Simulation summary

1. VRb2Cl3F in Immm: PBEsol (remark: not the ground state) total magnetic moment 3.00 μB/formula unit
2. SnCuCsF6 in I-4m2: r2SCAN total magnetic moment 0.00 μB/formula unit
3. Fe6CN2 in P-31m: rSCAN (remark: another spin order may be lower) total magnetic moment 12.32 μB/formula unit
4. Al2Pt2Gd3 in Pbcm: PBE+U (remark: another spin order may be lower) total magnetic moment 22.76 μB/formula unit